HISS gives TiTa4 (No. 166) (-3.6% biaxial strain in the (0001) plane, other dimensions held) a softest optical mode frequency at q = 0 (negative if unstable) of 97.11 cm⁻¹.
r2SCAN+U+rVV10 shifted to the HSE06 gap predicts that RbYNiCl6 (No. 149) has a long-wavelength limit of the optical refractive index n_∞ of 1.67, an optical permittivity ε_opt of 2.80, a RI at 589 nm of 1.70, an optical birefringence (λ → ∞) of 0.021, a birefringence at 589 nm of 0.024 and a V_d of 39.
r2SCAN with spin–orbit coupling gives n-type conduction in defect chalcopyrite zinc aluminum telluride a peak τ-scaled power factor σS²/τ at room temperature under the constraint abs(S) ≥ 100 μV K⁻¹ of 8.8 ×10¹⁰ W/(m K² s) and a peak τ-scaled power factor σS²/τ at 600 K under the constraint abs(S) ≥ 100 μV K⁻¹ of 37 ×10¹⁰ W/(m K² s).
DFT (r2SCAN) gives PaPuVO6 (No. 163) a hole effective mass in the ab plane of 11 m_e and a hole effective mass along [001] of 3.8 m_e.